First-principles data

[TM] Cr2MoVN4 [P3m1]: electronic density of states near the Fermi level (within about 0.2 eV) = 0.535 states/eV per atom
[r2SCAN] InNOZn [Pmc21], tin at the indium position (SnIn), 1 in 8: unit-cell edge length a = 3.456 Å, cell parameter along the b axis = 5.814 Å, c-axis length = 5.475 Å, average bond length at the dopant site (4 nearest neighbors) = 2.053 Å, lattice volume change on a per-atom basis = 0.584 %
[r2SCAN + spin-orbit coupling] Cs2Se3 [Cmc21] (remark: The undoped crystal's own electrons and holes change the coefficient by 10 μV/K or more up to 10¹⁹ per cm³ at 900 K, and the second set's often at heavier doping and lower temperature too. Those values, of which some even have their sign reversed, hang on the gap, and on giving electrons and holes the same relaxation time. r2SCAN usually makes a gap too narrow. HSE06 gives these bands a gap of 1.63 eV): σ/τ (undoped, 600 K) = 0.00059 ×10¹⁸ per Ω m s, σ/τ (undoped, 900 K) = 0.028 ×10¹⁸ per Ω m s
[r2SCAN] AlCCrTa [P63mc]: 5d-projected electron count per Ta site in the occupied bands = 4.0, centre of gravity of the occupied Ta 5d states with respect to the Fermi energy = -3.29 eV, 3d-projected electron count per Cr site in the occupied bands = 5.0, centre of gravity of the occupied Cr 3d states with respect to the Fermi energy = -2.52 eV, 3p-projected electron count per Al site in the occupied bands = 2.2, centre of gravity of the occupied Al 3p states with respect to the Fermi energy = -3.34 eV
[PBEsol + spin-orbit coupling] NiAs-type BiRh: plasma energy ħω_p along a = 6.0 eV, c-axis plasma frequency = 5.0 eV
[PBEsol] Sn2SeTe, sheet: hole conductivity effective mass (directional harmonic mean) = 0.083 m₀
[r2SCAN] Au2MgMnN2Ni4 [I4/mmm] (remark: not the ground state): average volume per atom = 11.7 Å³/atom
[r2SCAN+D3(BJ)] WSTe [Pmma], sheet, 3 layers: cleavage energy = 0.48 J m-2